DFT results

crystal & symmetry & system & theory & remark & result \\
\hline
low quartz (silica) & - & pair made of a S substitutional on O and a Ge substitutional on Si & hybrid DFT (HSE06) & the host may rearrange around Ge_Si–S_O(-2) & total magnetization for charge state q = -2 0 Bohr magnetons \\
Sr$_2$CaRh$_4$Sb$_3$ & No. 115 & - & DFT (r2SCAN) & - & unscreened plasma energy of the conduction electrons 2.69 eV; minimum unscreened plasma energy over polarizations 2.58 eV; ħω of the lowest plasmon 13.44 eV; solar energy absorption of an opaque layer 49 %; T$_{vis}$ of a 10 nm film 36 %; spectral width of the indefinite-permittivity range 0.00 eV \\
Au$_2$AsPO$_8$ & No. 81 & - & MN12-SX & - & calculated smallest direct gap 4.096 eV \\
EuCuP (10-12) surface & No. 194 & CuP termination above 2 Eu & DFT (r2SCAN) & - & E$_{surf}$ 0.99 J/m2 \\
Ti$_8$C$_5$ & No. 166 & Sn substitutional on Ti (3-fold site), substitution level 1/16 & hybrid DFT (HSE06) & - & density of states within about 0.4 eV of the Fermi energy 0.314 states/eV per atom \\
GaSb (gallium antimonide) & No. 216 & migration of the N interstitial, zinc-blende, q = 0, unpaired electrons: 1 & hybrid DFT (HSE06) & The search reached its limit of time before it had tried every likely hop, so a lower path is likelier than usual; The final single points moved r2SCAN's barrier by +0.23 eV, so it depends on the k-points, or on which electronic state a run finds & 3D migration barrier 0.72 eV \\
CH$_5$N$_5$O$_6$PbS & No. 2 & - & r2SCAN+rVV10 & - & per-atom electron population of the occupied N(2p) states 3.0; band center ε_2p − E$_{VBM}$ of occupied N states -6.63 eV; per-atom electron population of the occupied H(1s) states 0.5; band center ε_1s − E$_{VBM}$ of occupied H states -7.89 eV; per-atom electron population of the occupied S(3p) states 4.3; band center ε_3p − E$_{VBM}$ of occupied S states -1.45 eV \\
Rb$_3$SiH$_7$ & No. 127 & - & hybrid DFT (HSE06) & - & calculated bandgap energy 3.88 eV \\
RuCo$_4$Cu$_3$ & No. 47 & - & DFT (r2SCAN) & - & calculated bandgap energy 0.00 eV \\
Sc$_3$PdCu$_2$In$_3$ & No. 189 & - & DFT (r2SCAN) & - & reflectivity for light of wavelength 450 nm 41 %; reflectivity for light of wavelength 550 nm 59 %; reflectivity for light of wavelength 633 nm 53 %; reflectivity for light of wavelength 650 nm 54 % \\
ordered Ga$_{0.25}$Al$_{0.75}$Sb & No. 25 & - & r2SCAN+D4 & - & ⟨ε$_∞$⟩ 11.14; direction-averaged n(0) 3.338 \\
rutile SnO2 & P42/mnm & F on O's site next to a vacancy of O & PBE0 & - & binding energy of the complex (positive = bound) for F$_\text{O}^{1+}$ + V$_\text{O}^{2+}$ ⇌ (F$_\text{O}$–V$_\text{O}$)$^{3+}$ -0.55 eV; binding energy of the complex (positive = bound) for F$_\text{O}^{1+}$ + V$_\text{O}^{0}$ ⇌ (F$_\text{O}$–V$_\text{O}$)$^{1+}$ 0.37 eV \\